DFT (r2SCAN) predicts that perovskite CaRhO3 (space group Pnma) has a Fermi-level density of states of 0.35 per eV per atom.
DFT (r2SCAN) predicts that S₂SeY₄Zn (space group P2/m) has a Fermi-level density of states of 0.36 per eV per atom.
DFT (r2SCAN) gives Ag₄In₈La (space group I4/mmm) a Fermi-level density of states of 0.36 per eV per atom.
DFT (r2SCAN) predicts that PtSr₂Zn₃ (space group Fmmm) has a Fermi-level density of states of 0.45 per eV per atom.
DFT (r2SCAN) gives As₂LaPtRh (space group P4/nmm) a Fermi-level density of states of 0.30 per eV per atom.
DFT (r2SCAN) gives YScIn (space group I4mm) a Fermi-level density of states of 0.51 per eV per atom.
DFT (r2SCAN) gives Mn2Pd8Te (space group C2/m) a Fermi-level density of states of 0.43 per eV per atom.
DFT (r2SCAN) predicts that Pd4Cu (space group I4/mmm) has a Fermi-level density of states of 1.29 per eV per atom.
DFT (r2SCAN) predicts that Pd₅Pt₂Zn (space group Pbam) has a Fermi-level density of states of 1.21 per eV per atom.
DFT (r2SCAN) predicts that AgMnOS (space group P4/nmm) has a Fermi-level density of states of 0.27 per eV per atom.
DFT (r2SCAN) gives AuPtZn₂ (space group Pmmm) a Fermi-level density of states of 0.26 per eV per atom.
DFT (r2SCAN) gives As₄Ni₂Pd₂V₃ (space group Pm) a Fermi-level density of states of 0.49 per eV per atom.
DFT (r2SCAN) predicts that Ag₂Ba₅Rh (space group C2/c) has a Fermi-level density of states of 0.74 per eV per atom.
DFT (r2SCAN) predicts that Ti3Cu3O (space group Fd-3m) has a Fermi-level density of states of 0.61 per eV per atom.
DFT (r2SCAN) predicts that LaMnC2 (space group Cc) has a Fermi-level density of states of 0.34 per eV per atom.
DFT (r2SCAN) gives TiV₈W₃ (space group P3m1) a Fermi-level density of states of 0.53 per eV per atom.
DFT (r2SCAN) predicts that EuH₆Pt (space group R3̄m) has a Fermi-level density of states of 0.038 per eV per atom.
DFT (r2SCAN) predicts that HfTiCN (space group R3m) has a Fermi-level density of states of 0.30 per eV per atom.
DFT (r2SCAN) predicts that YMn2Ge2 (space group I4/mmm) has a Fermi-level density of states of 0.48 per eV per atom.
DFT (r2SCAN) gives La₂Pd₆Si (space group R3̄m) a Fermi-level density of states of 0.39 per eV per atom.
DFT (r2SCAN) gives Ba2Rh2Zn3 (space group C2/m) a Fermi-level density of states of 0.51 per eV per atom.
DFT (r2SCAN) predicts that Hf2TiN2 (space group C2/m) has a Fermi-level density of states of 0.37 per eV per atom.
DFT (r2SCAN) predicts that In₃TiZr₂ (space group Cmmm) has a Fermi-level density of states of 0.54 per eV per atom.
r²SCAN+rVV10 gives BBr₆Sc₄ (space group Pbam) a Fermi-level density of states of 0.32 per eV per atom.